Within optB88-vdW, Co₂AlNi₂ [C2/m] (remark: another spin order may be lower) is found to have a total magnetic moment of 3.06 μB per formula unit. AlSi₃ [Imma] was studied in DFT (r2SCAN), where its total magnetic moment equals 0.00 μB/formula unit. Within DFT (r2SCAN), Fe3Co4Ge [Im-3m] is found to have a net magnetic moment of 15.67 μB per formula unit. Na₅CoF₈ [R-3m] was studied in PBE+U (remark: another spin order may be lower), where its net magnetic moment equals 4.00 μB per formula unit. La₅Ge₃ [C2/m] was studied in DFT (r2SCAN) (remark: the magnetic order is undecided), where its magnetic moment equals 0.00 μB/formula unit. Within r²SCAN+U, SrMoF5 [C2/c] is found to have a net magnetic moment of 0.00 μB/formula unit. ScNbFe4 [F-43m] was studied in hybrid DFT (HSE06), where its magnetic moment per formula unit equals 8.06 μB. Heusler Co₂TiAl was studied in optB88-vdW, where its net moment per formula unit equals 1.0 μB. Ta3NbMn4Co8Sb8 [C2] was studied in DFT (r2SCAN), where its net magnetic moment equals 16.00 μB/formula unit. Within DFT (r2SCAN), alpha-Gd₂Mo₃O₁₂ is found to have a magnetic moment of 14.00 μB per formula unit. Within hybrid DFT (HSE06), Ca2Gd3Bi3TeO13 [C2/m] (remark: the magnetic order is undecided) is found to have a total magnetization per formula unit of 0.00 Bohr magnetons. Within DFT-PBEsol, CeAgSi₂ [Cmcm] is found to have a magnetic moment of 0.29 μB per formula unit.